Crystal; Space group; Functional; Remark; Result
CoFe; R3̄m, #166; DFT-PBE; -; cell volume V (hexagonal axes, 6 atoms) 68.16 Å³
NbCuB; P6̄2m, #189; DFT-r2SCAN; -; "cell volume V (9 atoms) 102.3 Å³; volume per atom 11.37 Å³"
AuAg₄In; Cmmm, #65; DFT-PBEsol; -; "cell volume V 209.0 Å³; number of formula units Z 2"
SmOBr (samarium oxybromide); P4/nmm, #129; optB86b-vdW; -; "cell volume V 122.6 Å³; number of atoms in the cell 6"
NbReSSe3; P3m1; HSE06+D3(BJ); -; cell volume V (Z = 1) 112.8 Å³
rock-salt potassium chloride; -; DFT-PBE; -; cell volume V (8 atoms) 257.1 Å³
half-Heusler titanium cobalt antimonide; -; OFR2; -; "cell volume V 198.1 Å³; number of formula units Z 4"
Ag₄₀Sb₇BS₃₂; Cm, #8; r2SCANh; -; "cell volume V 3392 Å³; number of formula units Z 2"
K2SnO2F2; I4/mmm; r2SCAN+rVV10; -; "cell volume V 215.0 Å³; number of atoms in the cell 14"
Hf₃Nb₂C₃N₂; I4/mmm, #139; MACE-MPA-0 (machine-learned potential); -; "cell volume V 233.6 Å³; number of formula units Z 2"
MnWP₂; P6₃/mmc, #194; DFT-r2SCAN; doubtful; cell volume V (8 atoms) 110.8 Å³
Ca₄Zn₂Al; R3̄m, #166; DFT (LDA); -; "cell volume V (hexagonal axes, Z = 3) 529.2 Å³; volume per atom 25.20 Å³"
Cu2CdSnTe4; I-4; DFT-PBEsol; doubtful: it relaxed to a cell whose proportions differ from the given one's by over 8%; "cell volume V (16 atoms) 470.6 Å³; volume per atom 29.41 Å³"
A15 Nb₃Ga; -; PET-MAD-S 1.6 (machine-learned potential); -; "cell volume V 139.1 Å³; number of formula units Z 2"
Bi2MoO6; P21/c; DFT (LDA); -; "cell volume V (Z = 16) 2045 Å³; volume per atom 14.20 Å³"
Sr3AsP; R3c; DFT-r2SCAN; -; "cell volume V (hexagonal axes) 1081 Å³; number of formula units Z 6; volume per atom 36.02 Å³"
MoSeTe; P2₁/m, #11; PBE+D3(BJ); -; "cell volume V 270.9 Å³; number of atoms in the cell 12"
TlRuH₂Cl₈; P1̄, #2; r2SCAN+rVV10; -; "cell volume V 272.8 Å³; number of formula units Z 1; volume per atom 22.73 Å³"
Rh5Ir3O12; R3; DFT-r2SCAN; -; "cell volume V (hexagonal axes) 644.4 Å³; number of formula units Z 3"
TaWNb₂S₈; P3m1, #156; HSE06+D3(BJ); -; "cell volume V 214.5 Å³; number of atoms in the cell 12"
In (indium); Fm3̄m, #225; r2SCAN+D3(BJ); -; "cell volume V 101.7 Å³; number of atoms in the cell 4"
In2AlSbAs2; Cm; M06-SX; -; "cell volume V 336.7 Å³; number of formula units Z 2"
HfTiCu₂Sn₄; P4mm, #99; DFT-r2SCAN; -; "cell volume V 153.5 Å³; number of atoms in the cell 8"
AlTaO₄ (aluminum tantalate); Cmc2₁, #36; DFT-PBEsol; -; "cell volume V 284.6 Å³; number of atoms in the cell 24"